tetragonal GaAgCa<sub>4</sub> in P4/mmm, No. 123 | r2SCAN meta-GGA (remark: metallic, and in good metals electrons carry most of the heat) | bulk/shear modulus ratio: 1.61 | P-wave velocity V<sub>P</sub>: 4.08 km/s | shear-wave speed c<sub>s</sub>: 2.38 km/s | Debye velocity: 2.64 km/s | Θ<sub>D</sub>: 251 K | κ<sub>min</sub>: 0.50 W m-1 K-1
monoclinic As<sub>2</sub>Se<sub>3</sub> in P2<sub>1</sub>/m, No. 11 | r²SCAN+rVV10 | bulk/shear modulus ratio: 1.49 | P-wave velocity V<sub>P</sub>: 3.21 km/s | shear-wave speed c<sub>s</sub>: 1.91 km/s | Debye velocity: 2.11 km/s | Θ<sub>D</sub>: 219 K | κ<sub>min</sub>: 0.47 W m-1 K-1 [experiment: As2Se3 (amorphous): longitudinal speed of sound = 2.25 km/s, transverse speed of sound = 1.29 km/s (290 K), Debye temperature = 144 K (low-temperature limit)]
monoclinic C<sub>7</sub>H<sub>10</sub>F<sub>6</sub>O<sub>3</sub> in P2<sub>1</sub>, No. 4 | r²SCAN+rVV10 | bulk/shear modulus ratio: 2.37 | P-wave velocity V<sub>P</sub>: 3.27 km/s | shear-wave speed c<sub>s</sub>: 1.70 km/s | Debye velocity: 1.90 km/s | Θ<sub>D</sub>: 272 K | κ<sub>min</sub>: 0.86 W m-1 K-1
cubic InCuPtTi in F-43m, No. 216 | r2SCAN meta-GGA (remark: metallic, and in good metals electrons carry most of the heat) | bulk/shear modulus ratio: 5.27 | P-wave velocity V<sub>P</sub>: 4.30 km/s | shear-wave speed c<sub>s</sub>: 1.67 km/s | Debye velocity: 1.90 km/s | Θ<sub>D</sub>: 225 K | κ<sub>min</sub>: 0.68 W m-1 K-1
monoclinic Sc<sub>5</sub>S<sub>7</sub> in C2/m, No. 12 | r2SCAN meta-GGA (remark: metallic, and in good metals electrons carry most of the heat) | bulk/shear modulus ratio: 1.90 | P-wave velocity V<sub>P</sub>: 6.89 km/s | shear-wave speed c<sub>s</sub>: 3.83 km/s | Debye velocity: 4.27 km/s | Θ<sub>D</sub>: 474 K | κ<sub>min</sub>: 1.1 W m-1 K-1
tetragonal MoSb<sub>4</sub>O<sub>12</sub> in I4/mmm, No. 139 | r²SCAN+U | bulk/shear modulus ratio: 1.45 | P-wave velocity V<sub>P</sub>: 7.36 km/s | shear-wave speed c<sub>s</sub>: 4.41 km/s | Debye velocity: 4.88 km/s | Θ<sub>D</sub>: 625 K | κ<sub>min</sub>: 1.7 W m-1 K-1
tetragonal Ga<sub>2</sub>ZnRu<sub>4</sub>Sc in P4/mmm, No. 123 | r2SCAN meta-GGA (remark: metallic, and in good metals electrons carry most of the heat) | bulk/shear modulus ratio: 2.27 | P-wave velocity V<sub>P</sub>: 5.65 km/s | shear-wave speed c<sub>s</sub>: 2.98 km/s | Debye velocity: 3.33 km/s | Θ<sub>D</sub>: 410 K | κ<sub>min</sub>: 1.1 W m-1 K-1
monoclinic AlLi<sub>4</sub>SbO<sub>6</sub> in C2, No. 5 | r2SCAN meta-GGA | bulk/shear modulus ratio: 1.47 | P-wave velocity V<sub>P</sub>: 7.16 km/s | shear-wave speed c<sub>s</sub>: 4.28 km/s | Debye velocity: 4.73 km/s | Θ<sub>D</sub>: 681 K | κ<sub>min</sub>: 2.0 W m-1 K-1